First-principles data

Q: What does Boltzmann equation in r2SCAN+rVV10, with Mg's mass set to 200.6 give for ordered Mg0.5Hg0.5Te (I-42d) (temperature: 300, mass of: Mg, mass: 200.6)?
A: The share of the lattice thermal conductivity that is tunnelling between modes at 300 K by the Boltzmann equation in r2SCAN, with one element's mass changed is 9.20 %, the share of the heat-carrying phonons' scattering that is by four-phonon collisions at 300 K by the Boltzmann equation in r2SCAN, with one element's mass changed is 40.2 %, the free path beyond which half of the heat is carried at 300 K by the Boltzmann equation in r2SCAN, with one element's mass changed is 23.6 nm, the lattice thermal conductivity along a at 300 K by the Boltzmann equation in r2SCAN, with one element's mass changed is 0.92 W/(m K), the lattice thermal conductivity along b at 300 K by the Boltzmann equation in r2SCAN, with one element's mass changed is 0.92 W/(m K) and the lattice thermal conductivity along c at 300 K by the Boltzmann equation in r2SCAN, with one element's mass changed is 0.97 W/(m K).

Q: What does Boltzmann equation in r2SCAN, with Ba's mass set to 40 give for barium ditelluride (I4/mcm) (temperature: 300, mass of: Ba, mass: 40.0)?
A: The share of the lattice thermal conductivity that is tunnelling between modes at 300 K by the Boltzmann equation in r2SCAN, with one element's mass changed is 4.00 %, the share of the heat-carrying phonons' scattering that is by four-phonon collisions at 300 K by the Boltzmann equation in r2SCAN, with one element's mass changed is 16.0 %, the free path beyond which half of the heat is carried at 300 K by the Boltzmann equation in r2SCAN, with one element's mass changed is 14.3 nm, the lattice thermal conductivity along a at 300 K by the Boltzmann equation in r2SCAN, with one element's mass changed is 1.80 W/(m K), the lattice thermal conductivity along b at 300 K by the Boltzmann equation in r2SCAN, with one element's mass changed is 1.80 W/(m K) and the lattice thermal conductivity along c at 300 K by the Boltzmann equation in r2SCAN, with one element's mass changed is 1.74 W/(m K).